First-principles data

Calculations on SnZrO3 (Amm2, No. 38) with SevenNet-l3i5 (machine-learned potential) yield a ΔHf of -2.4 eV atom⁻¹.

With DFT (r2SCAN), we obtain for ScMgRh2 (P4/mmm, No. 123) a ΔHf of -0.8 eV atom⁻¹.

Calculations on La2Ir2Zn (Immm, No. 71) with DFT-PBEsol yield a ΔHf of -0.6 eV atom⁻¹.

With hybrid DFT (HSE06), we obtain for inverse trirutile Cr2WO6 (P42/mnm) a ΔHf of -2.3 eV atom⁻¹.

Calculations on Y2ZnSi3 (Imm2, No. 44) with DFT (r2SCAN) yield a ΔHf of -0.7 eV atom⁻¹.

With r²SCAN+rVV10, we obtain for K4VS4 (P4_2/nmc, No. 137) a ΔHf of -1.4 eV atom⁻¹.

With PET-OMat-S (machine-learned potential), we obtain for AgLiTe (Pnma, No. 62) a ΔHf of -0.5 eV atom⁻¹.

With r²SCAN+rVV10, we obtain for Fr3TlAs2 (Ibam, No. 72) a ΔHf of -0.4 eV atom⁻¹.

With DFT (LDA), we obtain for AuCuIn2Te4 (I-42m) a ΔHf of -0.2 eV atom⁻¹.

Calculations on K2Li2TiSe4 (C222, No. 21) with SevenNet-l3i5+D3(BJ) (machine-learned potential) yield a ΔHf of -1.3 eV atom⁻¹.

Calculations on Gd3PdRh5In3 (Imm2, No. 44) with DFT (r2SCAN) yield a ΔHf of -0.7 eV atom⁻¹.

Calculations on NaBa2O6At (Fm-3m, No. 225) with DFT-PBEsol yield a ΔHf of -1.8 eV atom⁻¹.

Calculations on La9CoNi2Bi3 (P-3m1, No. 164) with DFT-PBEsol yield a ΔHf of -0.5 eV atom⁻¹.

With r²SCAN+rVV10, we obtain for GaAsSe3 (Cmc2_1, No. 36) a ΔHf of -0.4 eV atom⁻¹.

Calculations on Cu2Co3PdSe8 (R3m, No. 160) with DFT (r2SCAN) yield a ΔHf of -0.3 eV atom⁻¹.

Calculations on YB4 (P4/mbm, No. 127) with DFT-PBE yield a ΔHf of -0.6 eV atom⁻¹. As measured, it has a formation enthalpy of -261.7 kJ/mol (UB4 type, 298 K, reaction calorimetry with Pt).